Calculated properties

| compound | space group | system | method | remark | result |
|---|---|---|---|---|---|
| olivine-type Mg₂SiSe₄ | - | silicon-site phosphorus | DD-RSH-CAM | - | transition level above valence band (+1/-1) 2.16 eV; transition level below conduction band (+1/-1) 1.41 eV; transition level above valence band (-1/-3) 3.12 eV; transition level below conduction band (-1/-3) 0.45 eV |
| Zr₂TiPd₄P₄ | Pm | - | r²SCAN | - | calculated band gap 0.00 eV |
| ordered Cd₀.₇₅Hg₀.₂₅Se | Pmc2₁ | neutral mercury interstitial, 32-atom cell, from the pure elements | r2SCAN+D4 | - | formation energy 1.45 eV |
| ordered NiGe₀.₅Si₀.₅ | P2₁/m | at 600 K | r²SCAN | metallic, and in good metals electrons carry most of the heat; by r2SCAN, their part is 70 W/(m K) at 300 K; the lattice part leaves out scattering by electrons, so may be too high | lattice thermal conductivity 3.7 W/(m K); isotopically pure lattice thermal conductivity 3.7 W/(m K); lattice thermal conductivity in 100 nm grains 2.9 W/(m K); lattice thermal diffusivity 1.1 mm²/s; isochoric heat capacity 3.20 MJ/(m³ K); heat capacity weighted anharmonic linewidth percent of frequency 2.8 |
| CuNbO₃ | P2₁/c | - | r²SCAN | - | electron Frohlich coupling 1.60; electron polaron binding 105 meV; electron polaron mass 1.7 m_e; hole Frohlich coupling 2.70; hole polaron binding 178 meV; hole polaron mass 6.5 m_e |
| ScGe | Fm-3m | - | r²SCAN | - | density 4.65 g/cm³; cohesive energy 4.56 eV/atom; states at Fermi level 0.809 per eV per atom |
| Zr₂Pd/indium phosphide (001) stack | - | - | r2SCAN with HSE06 band edges | this method failed its lab check | electron barrier 0.06 eV; hole barrier 1.27 eV |
| MgCd₂RuO₆ | P2₁/c | - | r²SCAN | - | volume 11.2 Å³ per atom |
| Hf₃TaFe₈ | R3m | - | r2SCAN + SOC | - | spin magnetisation 1.02 T |
| NbCu₃Zn₂ | P4/mmm | - | r²SCAN | - | electrons per atom (filled shells, Nb 4d) 4.5; band centre from the Fermi level (filled shells, Nb 4d) -2.12 eV; electrons per atom (filled shells, Cu 3d) 9.8; band centre from the Fermi level (filled shells, Cu 3d) -3.35 eV; electrons per atom (filled shells, Zn 3d) 10; band centre from the Fermi level (filled shells, Zn 3d) -7.65 eV |
| SrCa₂InO | P4/mmm | - | r2SCAN+rVV10 | - | field gradient Vzz (O) -0.43 ×10²¹ V/m²; field gradient's asymmetry (O) 0.00; quadrupole coupling size (O) 0.266 MHz; highest NQR line (O) 0.080 MHz |
| tetragonal Nb₅Se₄ (100)/orthorhombic aluminum titanate (010) junction, fit 3 | - | - | r2SCAN+rVV10 | this method failed a lab check: work of separation | work of separation 0.641 J/m² |
| Y₄Cu₃O₄S₄ | I-42m | - | r²SCAN | - | electrons per atom (filled shells, Y 4d) 1.3; band centre from the Fermi level (filled shells, Y 4d) -3.78 eV; electrons per atom (filled shells, Cu 3d) 9.7; band centre from the Fermi level (filled shells, Cu 3d) -2.13 eV; electrons per atom (filled shells, O 2p) 4.9; band centre from the Fermi level (filled shells, O 2p) -3.36 eV |
| SrZrO₃ | Pnma | (010)-oriented surface | band alignment in G0W0 (on r2SCAN's bands) | from the mean of two faces 1.6 eV apart; about 1.6 eV more on a face of like energy | surface ionisation energy by G0W0 at the most stable face 6.37 eV; surface electron affinity by G0W0 0.43 eV |
| CrGa₂O₄ | P-3m1 | - | r2SCAN+rVV10 | without LO-TO splitting | highest zone-center phonon frequency 604 cm⁻¹ |
| ScPdSn | P-62m | - | r²SCAN | - | electrons per atom (filled shells, Sn 5p) 3.2; band centre from the Fermi level (filled shells, Sn 5p) -2.80 eV |
| BaGaN | C2/m | (20-1)-oriented surface, Ga termination above N | r²SCAN | - | work function 3.77 eV |
| TlHBr | Immm | - | r²SCAN | - | lowest optical phonon at the zone centre (negative if imaginary) 22.07 cm⁻¹; mean electronic relative permittivity 3.534; long-wavelength refractive index (mean over directions) 1.880 |
| amorphous O-La (40 at.% La, balance O) | - | lanthanum-site germanium, mean over sites, Fermi level at the valence band's top, against Ge and double hcp La | r²SCAN | the same calculation in HSE06 failed its lab check; a learned potential made the glass | formation energy (charge +1) 2.23 eV; formation energy (charge 0) 5.41 eV; formation energy (charge -1) 6.74 eV |
| fcc cobalt (110)/tetragonal pentatungsten trisilicide (110) junction | - | - | r2SCAN+rVV10 | - | work of separation 5.30 J/m²; shortest distance across 2.23 Å; contact potential -0.0700 eV |
| larnite (Ca₂SiO₄) | - | oxygen interstitial, in the growth that favours it most | r2SCAN with HSE06 band edges | further charges may be stable | formation energy with Fermi level in mid gap 1.98 eV |
| Sc5Zr4 | I4/mmm | - | r²SCAN | - | resistivity times mean free path along worst axis 30.7 ×10⁻¹⁶ Ω m² |
| CaPdAuP₂ | I-4m2 | - | PET-OMat-S (machine-learned potential) | - | formation energy -0.64 eV per atom |
| amorphous Ga₀.₁Ge₀.₁₅Se₀.₇₅ | - | - | r2SCAN+rVV10 | a learned potential made the glass | density 4.28 g/cm³ |